First-principles data

Compound & Symmetry & Theory & Result \\
\hline
Y$_{2}$MgIrO$_{6}$ & P2$_{1}$/c, #14 & r²SCAN & theoretical smallest direct band-gap energy E$_{g}$,dir 0.33 eV \\
Cs3LaBi2S6 & C2/m & HSE & theoretical smallest direct band-gap energy E$_{g}$,dir 2.86 eV; theoretical band gap with SOC 2.25 eV; theoretical E$_{g}$^dir (with SOC) 2.25 eV \\
Cs(NO$_{3}$)$_{2}$ & C2/c, #15 & HSE & theoretical smallest direct band-gap energy E$_{g}$,dir 0.24 eV \\
Cs$_{2}$PbO$_{2}$ & P-1, #2 & HSE & theoretical smallest direct band-gap energy E$_{g}$,dir 2.69 eV; theoretical band gap with SOC 2.68 eV; ρ$_{calc}$ 5.67 g cm⁻³; signed distance to the hull of all other phases (positive above) -18 meV atom⁻¹ \\